DFT results

Ba$_2$TiTaO$_6$ in P4/mmm, no. 123 by PBEsol -> min. optical phonon freq. at Γ (imag. as negative) 97.83 cm⁻¹, 300 K lattice-scattering resistivity in the basal plane 15.57 μΩ·cm, c-axis resistivity due to electron-phonon scattering at 300 K 17.02 μΩ·cm, electron-phonon coupling parameter 0.180, electron mean free path at 300 K 13.63 nm
BaP$_8$ in P$\bar{1}$, no. 2 by HSE06+SOC -> S (undoped, τ ∝ 1/DOS, 900 K) -118 uV/K